compound & space group & theory & result \\
\hline
IrGd$_2$Ba$_3$O$_9$ & P$\bar{3}$m1, no. 164 & r2SCAN & 5d orbital population per Ir atom (occupied states) 6.0; occupied Ir 5d band center relative to the valence band maximum -4.98 eV; 2p orbital population per O atom (occupied states) 5.0; occupied O 2p band center relative to the valence band maximum -2.11 eV \\
Al$_2$YLa & Imm2, no. 44 & r2SCAN & 5d orbital population per La atom (occupied states) 2.4; band center ε_5d − E$_F$ of occupied La states -1.55 eV; 4f orbital population per La atom (occupied states) 0.1; band center ε_4f − E$_F$ of occupied La states -1.01 eV; 4d orbital population per Y atom (occupied states) 2.0; band center ε_4d − E$_F$ of occupied Y states -1.48 eV \\
SnPt$_6$Ni & P4/mmm, no. 123 & r2SCAN & 5p orbital population per Sn atom (occupied states) 2.5; band center ε_5p − E$_F$ of occupied Sn states -5.26 eV \\
Mn$_5$KBr$_{12}$ & C2/m, no. 12 & r²SCAN+U+rVV10 & 3p orbital population per K atom (occupied states) 6.0; band center ε_3p − E$_F$ of occupied K states -12.31 eV; 3d orbital population per Mn atom (occupied states) 5.2; band center ε_3d − E$_F$ of occupied Mn states -3.61 eV; 4p orbital population per Br atom (occupied states) 5.5; band center ε_4p − E$_F$ of occupied Br states -2.29 eV \\